crystal, symmetry, system, functional, remark, result
La3In5O12, Ia-3d, -, r2SCAN, -, elastic constant (C11) 203 GPa; elastic constant (C12) 95.6 GPa; elastic constant (C44) 53.0 GPa
Ir-Cd-Al compound Ir2CdAl, P4/mmm, on the lattice of Ir2ZnAl, PET-OMat-S (machine-learned potential), -, lowest optical phonon at the zone centre (negative if imaginary) 127.2 cm⁻¹
La2Ni4SnP3 (lanthanum nickel tin phosphide), P-4m2, -, r2SCAN, -, states at the Fermi level 0.58 per eV per atom
Ga2SiS, I-42d, "temperature: 900, bands: hse06, carriers: holes, doping: 19", r2SCAN's bands fitted to HSE06's (with spin-orbit coupling), -, "band gap of the bands used, in HSE06 with spin-orbit coupling 2.07 eV"
CaAgF6 (calcium silver fluoride), P-1, -, r2SCAN, -, elastic constant (C44) 57.7 GPa; elastic constant (C55) 15.1 GPa; elastic constant (C66) 20.2 GPa; elastic constant (C14) 14.5 GPa; elastic constant (C15) 3.7 GPa; elastic constant (C16) 1.9 GPa
Y2V4Al3C3, C2/c, -, r2SCAN, -, nearest neighbours (V–C) 2.01 Å; nearest neighbours (Y–C) 2.44 Å; nearest neighbours (Al–Al) 2.70 Å
Au-Cu-Sn compound AuCuSn2, R-3, "(11-20) face, 7.3 Å film", HSE06, -, theoretical band gap 0.00 eV
Ti-Nb-Mo compound Ti5Nb2Mo4, P-1, -, r2SCAN, -, states at the Fermi level 1.20 per eV per atom
C8H12Cl2CuN6, P21/c, -, r2SCAN+rVV10, -, magnetic moment 0.03 μB/atom
CaIn, Pm-3m, -, r2SCAN, -, shear modulus 20.5 GPa; Young's modulus 52.1 GPa; Poisson ratio 0.27; density 4.55 g/cm³; hydrostatic bulk modulus 38.0 GPa; universal anisotropy index 4.6
Ti-Nb-V compound Ti3Nb4V2, P-1, -, r2SCAN, -, states at the Fermi level 1.31 per eV per atom
La4SiO8, Pnma, "C on O's site, site 4c at 0.34 0.25 0.76, in the growth that favours it most", r2SCAN with HSE06 band edges, further charges may be stable, formation energy with Fermi level at valence band top (charge +4) -6.92 eV; formation energy with Fermi level at valence band top (charge +3) -4.62 eV; formation energy with Fermi level at valence band top (charge +2) -1.87 eV; formation energy with Fermi level at valence band top (charge 0) 3.40 eV; formation energy with Fermi level at valence band top (charge -1) 6.13 eV; formation energy with Fermi level at valence band top (charge -2) 9.62 eV
Ca3Ga2Al9, Immm, -, r2SCAN, -, formation energy -0.24 eV/atom
SrGeH6, R-3m, -, LDA, doubtful: it includes the strain energy of another functional's geometry, formation energy -0.17 eV/atom
Hg(AsF6)F, P21/c, -, r2SCAN+rVV10, -, nearest neighbours (As–F) 1.73 Å; nearest neighbours (Hg–F) 2.09 Å
Sr3Pd4Al4, Immm, -, r2SCAN, -, interband ε2 (0.5 eV) 64; interband ε2 (0.75 eV) 32; interband ε2 (1 eV) 28; interband ε2 (1.25 eV) 29; interband ε2 (1.5 eV) 19; interband ε2 (2 eV) 12